Calculated properties

Crystal & Space group & System & Functional & Result \\
\hline
Ge2Sb2Se5 & P-3m1 & neutral germanium vacancy (V_Ge), under germanium-rich conditions & r2SCAN+rVV10 & E_f -0.2 eV \\
RbZrS2F & P21/m & - & r2SCAN+rVV10 & electron effective mass m* 0.97 mₑ \\
Pt2Cu5B & Pbam & - & DFT (r2SCAN) & mean ε2 over 800–2500 nm (interband only, no Drude term) 28 \\
Ca2Zr3O8 & C2/m & at 600 K & DFT (r2SCAN) & size of cubic forces relative to harmonic forces in per cent for classical thermal motion 21; four-phonon percentage of the total scattering rate of heat-carrying phonons 8; coherence contribution to lattice thermal conductivity in percent 18 \\
Ba3Hf2O5S2 & I4/mmm & electrons in the conduction band & r2SCAN + SOC & S (900 K, doping 1e+18 cm⁻³) -679 uV/K; S (900 K, doping 1e+19 cm⁻³) -481 uV/K; S (900 K, doping 1e+20 cm⁻³) -286 uV/K; S (900 K, doping 1e+21 cm⁻³) -122 uV/K \\
La2YNi9 & R-3m & [0001], [1-100] shear strain component = +3.38% & DFT (r2SCAN) & D(E) averaged from about 0.4 eV below to about 0.4 eV above EF 0.926 states/eV per atom; strain energy per atom 2.320 meV/atom; shear stress 1.495 GPa \\
C38H30CuN4O4 & P-1 & - & hybrid DFT (HSE06) & calculated lowest direct bandgap 2.87 eV \\
Sc3IrIn3Si2 & P-62m & - & DFT (r2SCAN) & wavelength of the dip in reflectivity 530 nm; reflectance at the dip minimum 45 % \\